We ran DFT (PBEsol) on trigonal Ni-Pd compound Ni7Pd2 in P-31m and found that its unit-cell volume is 103.3 Å³ and its number of formula units Z is 1. When tetragonal RbCa4P2As in P4/mmm is calculated with r2SCAN+SOC, the unit-cell volume (8 atoms) is 274.7 Å³. We ran BEEF-vdW on monoclinic tantalum(IV) chloride in C2/m and found that its unit-cell volume (20 atoms) is 549.2 Å³. We ran rev-vdW-DF2 on trigonal VPt2S6 (vanadium platinum sulfide) in P-3m1 and found that its unit-cell volume (9 atoms) is 163.5 Å³. We ran r2SCAN+rVV10 on trigonal BaSr2MgSi2O8 in P-3m1 and found that its unit-cell volume (14 atoms) is 181.4 Å³ and its volume per atom is 12.96 Å³. We ran r2SCAN+rVV10 on monoclinic Y2AsO4(N3) in C2 and found that its unit-cell volume (40 atoms) is 576.8 Å³. When GaB3N3As in R3m is calculated with HISS+SOC, the unit-cell volume (hexagonal axes) is 215.0 Å³, the number of formula units Z is 3 and the volume per atom is 8.960 Å³. We ran r2SCAN meta-GGA on rhombohedral Y9AlGe3S21 in R3 and found that its unit-cell volume (hexagonal axes, Z = 6) is 4362 Å³. When tetragonal silicon dioxide in I-4 is calculated with rigid-ion Morse (force field) (remark: doubtful), the unit-cell volume (24 atoms) is 383.9 Å³. We ran r2SCAN+rVV10 on tetragonal Ba3Pb2O3 (barium lead oxide) in P4/nmm and found that its unit-cell volume is 1494 Å³, its number of atoms in the cell is 64 and its volume per atom is 23.35 Å³. We ran r2SCAN meta-GGA on orthorhombic Gd2AuGe (gadolinium gold germanide) in Amm2 and found that its unit-cell volume is 195.0 Å³ and its number of formula units Z is 2. We ran DFT (PBEsol) on tetragonal Zr2Ge2TeSe in P4mm and found that its unit-cell volume is 120.3 Å³ and its number of formula units Z is 1. We ran optB88-vdW on tetragonal CaIrCoSi2 (calcium iridium cobalt silicide) in I-4m2 and found that its unit-cell volume (Z = 2) is 161.8 Å³. We ran DFT (PBE) on monoclinic ScInAlN3 (scandium indium aluminum nitride) in C2/c and found that its unit-cell volume is 266.5 Å³ and its number of atoms in the cell is 24. We ran r2SCAN meta-GGA on Rb2LaBiTe4 in P2/m and found that its unit-cell volume (8 atoms) is 323.1 Å³ and its volume per atom is 40.39 Å³. We ran r2SCAN meta-GGA on orthorhombic Y4AuS2 (yttrium gold sulfide) in Cmcm and found that its unit-cell volume (28 atoms) is 677.6 Å³. We ran PET-OMat-S (machine-learned potential) on tetragonal V-Mn-Co compound VMn5Co4 in P4/mmm and found that its unit-cell volume (10 atoms) is 117.6 Å³. We ran SCAN on elemental silver and found that its unit-cell volume is 67.70 Å³ and its number of atoms in the cell is 4. We ran MS2 on hcp yttrium and found that its unit-cell volume is 66.60 Å³ and its number of atoms in the cell is 2. When K2Au2SnS4 in P-1 is calculated with B3LYP, the unit-cell volume (Z = 2) is 644.8 Å³. When Rb3TlF6 in P21/c is calculated with r2SCAN meta-GGA, the unit-cell volume (Z = 2) is 412.8 Å³. When trigonal Cu2TiF6 (copper titanium fluoride) in P-31m is calculated with r2SCAN+U, the unit-cell volume (9 atoms) is 106.0 Å³ and the volume per atom is 11.78 Å³. We ran DFT (PBEsol) on orthorhombic KNa2H2F in Amm2 and found that its unit-cell volume (Z = 4) is 381.5 Å³ and its volume per atom is 15.89 Å³. We ran MACE-MPA-0 (machine-learned potential) on spinel mercury thiochromite and found that its unit-cell volume (Z = 8) is 1110 Å³.